DFT results

GGA-PBEsol predicts that NaCeZr2N4 (R-3m, #166) has a volume of the unit cell (hexagonal axes) of 321.8 Å³, a number of formula units Z of 3 and a volume per atom of 13.41 Å³.

PET-MAD-S 1.6+D3(BJ) (machine-learned potential) gives Al4P3As (I212121) a volume of the unit cell of 665.4 Å³ and a number of formula units Z of 4.